Computed values

- hexagonal Al2C (P6_3/mmc): r²SCAN shifted to the HSE06 gap refractive index at long wavelengths 3.53, electronic permittivity 12.5, refractive index at 589 nm 4.27, birefringence at long wavelengths 0.260, birefringence at 589 nm 0.183, onset of direct absorption at 1 per μm 1.17 eV
- monoclinic ZrSnS2Te2 (Cm): rVV10 energy of formation -0.74 eV/atom
- double perovskite WMgBa2O6, 300 K: r²SCAN frequency below which heat is carried in 100 nm grains (50%) 86 cm-1, frequency below which heat is carried in 100 nm grains (90%) 345 cm-1
- K5AgO2S (P4/mmm): r²SCAN+rVV10 electrons per atom (filled shells, K 3p) 5.9, band centre from the valence band top (filled shells, K 3p) -13.52 eV, electrons per atom (filled shells, Ag 4d) 9.6, band centre from the valence band top (filled shells, Ag 4d) -3.46 eV, electrons per atom (filled shells, O 2p) 5.3, band centre from the valence band top (filled shells, O 2p) -1.35 eV
- C14 Laves phase NbFe2 (P63/mmc): LAK volume 14.7 Å³/atom
- orthorhombic Al11La3 (Immm): r²SCAN absorption of a small sphere in water (400 to 700 nm) 11 μm²/μm³, absorption of a small sphere in water (700 to 1350 nm) 3.6 μm²/μm³
- monoclinic Co2Ca3Si4O14 (Cm): r²SCAN+U elastic constant (C11) 146 GPa, elastic constant (C12) 68.2 GPa, elastic constant (C13) 26.8 GPa, elastic constant (C22) 180 GPa, elastic constant (C23) 47.4 GPa, elastic constant (C33) 120 GPa
- Cr2Pt6B, (111) film, about 14 Å thick (on the ordered crystal's own axes), with W for the outermost Cr: HSE06 calculated band gap 0.00 eV
- rhombohedral Rh3La2As (R-3m): r²SCAN mean Bader basin volume (La) 19.7 Å³, mean Bader basin volume (Rh) 18.7 Å³, mean Bader basin volume (As) 17.9 Å³
- P4/nmm TaMoN(001)/I4_1/amd Mg2NF(001) interface: r²SCAN+rVV10 with HSE06 band edges (remark: this method failed a lab check: a barrier's change between two metals on one substrate) electron barrier 0.130 eV, hole barrier 3.54 eV
- Na3TlO2 (Pnma): r²SCAN highest mode slope 9.7 cm-1/GPa, highest mode Gruneisen parameter 0.91, least Gruneisen parameter of modes from 50 cm-1 -0.3, bulk modulus 42 GPa
- tetragonal ordered Sc0.6In0.2Al0.2N (I4mm): GGA-PBEsol volume 11.0 Å³/atom
- orthorhombic GaBa4SbO8 (Cmmm), 600 K: r²SCAN lattice thermal conductivity (a) 2.2 W/(m K), lattice thermal conductivity (b) 1.9 W/(m K), lattice thermal conductivity (c) 2.1 W/(m K)
- HfNb2Pt (P42/mmc): GGA-PBEsol bulk modulus 202 GPa
- 2H-NbSe2: HSE06+D3(BJ) calculated band gap 0.00 eV; vs experiment: band gap = 0 eV (2H, a metal, no gap)
- tetragonal Al5ZrTaTi (P4/mmm): HSE06 energy of formation -0.41 eV/atom
- amorphous Al29Hf27Sr27Si17 oxynitride with 19% N: r²SCAN (remark: a learned potential made the glass) static dielectric constant 12.261
- monoclinic ordered Mg0.5Cd0.5Te0.25Se0.75 (C2): r²SCAN+rVV10 nearest neighbours (Mg–Se) 2.56 Å, nearest neighbours (Cd–Se) 2.65 Å, nearest neighbours (Mg–Te) 2.76 Å
- monoclinic Sn3RhSr3 (C2/m), 119Sn Mössbauer effect: r²SCAN mean isomer shift against CaSnO3 or SnO2 1.96 mm/s
- CaCrF4 (I4/mcm), at 600 K: r²SCAN+U lattice thermal conductivity (a) 2.4 W/(m K), lattice thermal conductivity (b) 2.4 W/(m K), lattice thermal conductivity (c) 2.8 W/(m K)
- cubic MnCd3S4 (P-43m): r²SCAN+rVV10 nearest neighbours (Mn–S) 2.41 Å, nearest neighbours (Cd–S) 2.53 Å
- Ir(111)/Ga2O3(010) (β-gallia type) interface: r²SCAN+rVV10 with HSE06 band edges electron barrier 1.39 eV; vs experiment: Ir on Ga2O3 (β): Schottky barrier for electrons = 1.29 eV (n-type, e-beam evaporated contact, ideality factor 1.45, I-V)
- Sr3La3Au4 (Amm2): r²SCAN unscreened plasma energy of free electrons 1.96 eV, least unscreened plasma energy over polarisations 1.67 eV, lowest plasmon 3.59 eV, width of clear window above plasmon 0.00 eV, plasmonic quality −ε1/ε2 at 633 nm 0.72, sunlight absorbed by an opaque piece 37 %
- orthorhombic MoScSi (Pnma): r²SCAN reflectance (450 nm) 52 %, reflectance (550 nm) 51 %, reflectance (633 nm) 54 %, reflectance (650 nm) 53 %
- YGa2/Ge(111) metal-semiconductor junction: r²SCAN with HSE06 band edges (remark: this method failed its lab check) electron barrier 0.37 eV, hole barrier 0.28 eV
- monoclinic InLa2N3 (C2/c): r²SCAN shifted to the HSE06 gap refractive index at long wavelengths 2.69, electronic permittivity 7.24, refractive index at 589 nm 2.92, birefringence at long wavelengths 0.213, birefringence at 589 nm 0.288, onset of direct absorption at 1 per μm 2.68 eV
- tetragonal SnGa4Cu3La2 (P-4m2): r²SCAN absorption of a small sphere in water (400 to 700 nm) 14 μm²/μm³, absorption of a small sphere in water (700 to 1350 nm) 5.9 μm²/μm³
- hexagonal Al2SrSi2 (P6_3/mmc): r²SCAN elastic constant (C11) 131 GPa, elastic constant (C12) 38.4 GPa, elastic constant (C13) 30.3 GPa, elastic constant (C33) 110 GPa, elastic constant (C44) 30.5 GPa
- CaGeAs (P4/nmm): r²SCAN field gradient Vzz (Ca) 3.39 ×10²¹ V/m², field gradient's asymmetry (Ca) 0.00, quadrupole coupling size (Ca) 3.35 MHz, highest NQR line (Ca) 0.718 MHz, field gradient Vzz (Ge) -14.5 ×10²¹ V/m², field gradient's asymmetry (Ge) 0.00
- chalcopyrite AlAgSe2, +2% axial strain in the [001] direction: B1WC lowest optical phonon at the zone centre (negative if imaginary) 29.76 cm⁻¹
- monoclinic ordered CsAgSe0.5S0.5 (P2_1/m): r²SCAN+rVV10 electron density of states mass 0.99 m_e, effective density of conduction states at 300 K 2.5e+19 per cm³, distance to the next conduction band 0.20 eV, hole mass 2.9 m_e, hole density of states mass 3.1 m_e, effective density of valence states at 300 K 1.4e+20 per cm³
- LiAlMo2O8 (P-1): r²SCAN+rVV10 density 4.01 g/cm³, energy above competing phases -13 meV/atom, cohesive energy 5.78 eV/atom; vs experiment: density = 3.81 g/cm³ (single crystal, X-ray density, X-ray diffraction)